First-principles data

TiTaO4 [P2/c] was studied in DFT (PBEsol), where its volume of the unit cell equals 132.2 Å³ and its number of atoms in the cell equals 12.
PbSn2P3 [C2/m] was studied in r2SCAN+rVV10, where its conventional cell volume (24 atoms) equals 636.5 Å³ and its volume per atom equals 26.52 Å³.
WCu2In [P4/mmm] was studied in OFR2, where its volume of the conventional unit cell (Z = 1) equals 58.68 Å³.
Within HSE06 hybrid DFT, SnSi7C2Ge6 [Imm2] is found to have a unit-cell volume of 607.4 Å³ and a number of formula units Z of 2.
CaMg2NP [P4/mmm] was studied in AM05, where its unit cell volume equals 83.13 Å³, its number of formula units Z equals 1 and its volume per atom equals 16.63 Å³.
In6P3SbAs2 [C2/m] was studied in PET-OMat-S (machine-learned potential), where its cell volume (24 atoms) equals 561.4 Å³.
Within r2SCANh, 2H-CuScO2 [P63/mmc] is found to have a unit cell volume (8 atoms) of 101.4 Å³.
Si [Ia-3] was studied in PET-OMAD-S (machine-learned potential), where its conventional cell volume equals 287.4 Å³ and its number of atoms in the cell equals 16.
Within MACE-MPA-0 (machine-learned potential), GaAlN2 [P3m1] is found to have a unit-cell volume of 134.3 Å³ and a number of formula units Z of 3.
HfNbCN [I41md] was studied in mBEEF, where its unit-cell volume equals 180.8 Å³ and its number of atoms in the cell equals 16.
Pb3Hg3S2Se4 [Cm] was studied in DFT (PBEsol), where its unit-cell volume (Z = 2) equals 735.9 Å³.
Within r2SCAN+U, Rb2U3NpO12 [C2/m] is found to have a volume of the conventional unit cell (36 atoms) of 715.0 Å³.